PET-MAD corrected by optB86b-vdW, by thermodynamic integration predicts that α-AuSe in C2/m, no. 12 has a heat of fusion by a potential corrected by DFT of 31.0 kJ/mol, a volume change on fusion from a machine-learning potential with DFT corrections of -2.7 % and a temperature of fusion (T_fus) of 761 K.
PET-MAD corrected by r2SCAN, by thermodynamic integration gives trigonal YHf2N3 in P-3m1, no. 164 a heat of fusion by a potential corrected by DFT of 294.6 kJ/mol, a volume change on fusion from a machine-learning potential with DFT corrections of 26.7 % and a temperature of fusion (T_fus) of 2933 K.
As measured, Gd2Hf2O7 (Fd-3m) has a melting point of 2440 °C, or 2713 K (pyrochlore, congruent). PET-OMat corrected by r2SCAN, by thermodynamic integration predicts that cubic Gd2Hf2O7 in Fd-3m, no. 227 has a heat of fusion by a potential corrected by DFT of 224 kJ/mol, a volume change on fusion from a machine-learning potential with DFT corrections of 5.3 % and a temperature of fusion (T_fus) of 2460 K.